Computed values

PBEsol+U run on niobium vanadium oxide (NbVO₅) (space group #129), P = 9 GPa finished: average volume per atom = 12.4 Å³/atom